Within GGA-PBEsol, Ca₂ReRh₃ (R-3m, rhombohedral) is found to have a volume of 17.5 Å3/atom.
Within r2SCAN+rVV10 and r2SCAN, Hg₃H₂As₂O₈ (C2/c, monoclinic) is found to have an electron polaron coupling constant α of 2.61, a binding energy of the electron polaron of 108 meV, an electron-polaron mass m_pol of 1.2 mₑ, a Fröhlich α (holes) of 3.56, a hole-polaron binding energy Eb of 152 meV and a polaron mass for holes of 3.3 mₑ.
KCrZrS₄ (Pm, monoclinic) was studied in r²SCAN, where its net magnetic moment μ equals 0.00 Bohr magnetons per atom.
alpha-cadmium chromate was studied in r²SCAN, where its electric field gradient Vzz at Cd equals 2.93 ×10²¹ V/m², its asymmetry parameter of the electric field gradient at Cd equals 0.86, its electric field gradient Vzz at Cr equals -0.75 ×10²¹ V/m², its asymmetry parameter of the electric field gradient at Cr equals 0.25, its absolute value of eQV_zz/h at the chromium nucleus equals 2.73 MHz and its highest Cr NQR frequency equals 1.38 MHz.
Within r2SCAN+D3(BJ), Bi₂OSe₂ (C2/m, monoclinic) is found to have a lowest q = 0 optical phonon frequency ν_opt (minus sign if imaginary) of 38.26 cm^-1.
Ca2CrVO7 (Cm) was studied in r2SCAN+U, where its absolute value of eQV_zz/h at the chromium nucleus equals 28.5 MHz, its highest Cr NQR frequency equals 15.0 MHz, its electric field gradient Vzz at V equals 3.68 ×10²¹ V/m², its asymmetry parameter of the electric field gradient at V equals 0.21, its absolute value of eQV_zz/h at the vanadium nucleus equals 4.63 MHz and its highest V NQR frequency equals 0.988 MHz.
Within r²SCAN, YPt₉Sn₂ (P4/mmm, tetragonal) is found to have a volume of 16.6 Å3/atom.
Gd4Ru6O19 (I23) was studied in r²SCAN, where its electric field gradient Vzz at Gd equals 2.22 ×10²¹ V/m², its asymmetry parameter of the electric field gradient at Gd equals 0.00, its absolute value of eQV_zz/h at the gadolinium nucleus equals 68.1 MHz, its highest Gd NQR frequency equals 34.1 MHz, its electric field gradient Vzz at Ru equals -11.9 ×10²¹ V/m² and its asymmetry parameter of the electric field gradient at Ru equals 0.35.
A Hᵢ center in RbBSe₃ (P2₁/c, monoclinic) was studied in r2SCAN+rVV10 with HSE06 band edges, where its number of unpaired electrons in the +1 charge state equals 0.00, its number of unpaired electrons in the 0 charge state equals 1 and its number of unpaired electrons in the -1 charge state equals 0.00.
Within r²SCAN, NaCuSe₃ (C2/c, monoclinic) is found to have a real part of the dielectric function at 633 nm of -1.8 and an absorptive part ε2 of the complex permittivity for 633 nm light of 6.9.
Within r2SCAN+rVV10, CsKCeS₃ (C2/c, monoclinic) is found to have an avg. Bader vol. (Cs) of 41.6 Å3, an avg. Bader vol. (K) of 22.3 Å3, an avg. Bader vol. (Ce) of 20.9 Å3 and an avg. Bader vol. (S) of 39.5 Å3.
Within r²SCAN, Y₅Ni₂Si (I4/mcm, tetragonal) is found to have an electric field gradient Vzz at Ni of -4.12 ×10²¹ V/m², an asymmetry parameter of the electric field gradient at Ni of 0.55, an absolute value of eQV_zz/h at the nickel nucleus of 16.1 MHz, a highest Ni NQR frequency of 8.47 MHz, an electric field gradient Vzz at Si of -0.47 ×10²¹ V/m² and an asymmetry parameter of the electric field gradient at Si of 0.00.